Computed values

Task: estimate the HSE03 result for tetragonal Cr7 Ta1 [I4/mmm, No. 139].
Answer: volume of the conventional unit cell (16 atoms) 192.3 Å³

Task: estimate the PET-OMAD-S+D3(BJ) (machine-learned potential) result for normal spinel Mg2SnO4 [Fd-3m].
Answer: volume of the conventional unit cell 620.3 Å³ and number of formula units Z 8

Q: What does rigid-ion Morse (force field) give for monoclinic Li2ZrO3 [C2/c]?
A: The volume of the conventional unit cell (Z = 4) is 242.3 Å³ and the volume per atom is 10.10 Å³.

Task: estimate the r²SCAN result for rhombohedral Al4 N4 O1 Zn1 [R3m, No. 160].
Answer: volume of the conventional unit cell (hexagonal axes) 319.2 Å³ and number of atoms in the cell 30

Task: estimate the PET-OMat-S (machine-learned potential) result for hexagonal Au1 Mg1 P1 [P-62m, No. 189].
Answer: volume of the conventional unit cell 159.6 Å³, number of formula units Z 3 and volume per atom 17.73 Å³

Task: estimate the r2SCAN+U result for trigonal F9 Fe2 Sc1 [P-3m1, No. 164].
Answer: volume of the conventional unit cell (Z = 1) 180.0 Å³

Q: What does r²SCAN give for CdI2-type ZrSe2?
A: The volume of the conventional unit cell is 80.64 Å³ and the number of atoms in the cell is 3.

Q: What does r2SCAN+D4 give for AlB2-type TaB2 [P6/mmm]?
A: The volume of the conventional unit cell is 27.15 Å³ and the number of formula units Z is 1.

Task: estimate the r²SCAN result for LiZrIr2 [P63/mmc].
Answer: volume of the conventional unit cell (8 atoms) 130.7 Å³

Q: What does r2SCAN+U give for orthorhombic Mg3 Mn1 O4 [Cmmm, No. 65]?
A: The volume of the conventional unit cell is 156.0 Å³ and the number of atoms in the cell is 16.

Q: What does GGA-PBEsol give for hexagonal Cu2 La1 Sn3 [P6/mmm, No. 191]?
A: The volume of the conventional unit cell is 132.2 Å³, the number of formula units Z is 1 and the volume per atom is 22.03 Å³.

Q: What does PBE+U+SOC give for trigonal Br1 Cu1 I1 Li1 [P3m1, No. 156]?
A: The volume of the conventional unit cell (4 atoms) is 111.2 Å³.

Task: estimate the r²SCAN result for rhombohedral C1 Mg2 N4 V3 [R-3m, No. 166].
Answer: volume of the conventional unit cell (hexagonal axes) 273.3 Å³ and number of atoms in the cell 30

Q: What does GGA-PBEsol give for tetragonal BaTiO3 [P4mm]?
A: The volume of the conventional unit cell is 64.06 Å³ and the number of formula units Z is 1.

Task: estimate the PBE+D3(BJ)+SOC result for orthorhombic O1 Sn1 [Pmn2_1, No. 31] (remark: doubtful: it relaxed to a cell whose proportions differ from the given one's by over 8%).
Answer: volume of the conventional unit cell (Z = 2) 70.28 Å³ and volume per atom 17.57 Å³

Q: What does r²SCAN give for A15 Fe [Pm-3n, No. 223]?
A: The volume of the conventional unit cell is 95.94 Å³ and the number of atoms in the cell is 8.

Task: estimate the GGA-PBE result for rutile-type ZrO2.
Answer: volume of the conventional unit cell (6 atoms) 77.82 Å³

Task: estimate the r²SCAN result for hexagonal Ga6 Lu1 Y1 [P6_3/mmc, No. 194].
Answer: volume of the conventional unit cell 297.4 Å³, number of formula units Z 2 and volume per atom 18.59 Å³

Q: What does revTPSS give for trigonal H3 I1 Pb2 [P-3m1, No. 164]?
A: The volume of the conventional unit cell is 114.1 Å³ and the number of atoms in the cell is 6.

Task: estimate the SevenNet-l3i5 (machine-learned potential) result for Ni3In2S2 [R-3m].
Answer: volume of the conventional unit cell (hexagonal axes) 345.7 Å³ and number of atoms in the cell 21

Q: What does r2SCAN+U+rVV10 give for rutile MoO2 [P4_2/mnm, No. 136]?
A: The volume of the conventional unit cell (6 atoms) is 68.88 Å³ and the volume per atom is 11.48 Å³.

Task: estimate the GGA-PBEsol result for MgLaGa2 [P4/mmm].
Answer: volume of the conventional unit cell (4 atoms) 90.08 Å³

Q: What does RPBE give for ε-TiH2?
A: The volume of the conventional unit cell is 44.10 Å³ and the number of formula units Z is 2.

Task: estimate the r²SCAN result for tetragonal Be1 Li2 O4 Si1 [I-4, No. 82].
Answer: volume of the conventional unit cell (Z = 2) 140.2 Å³ and volume per atom 8.760 Å³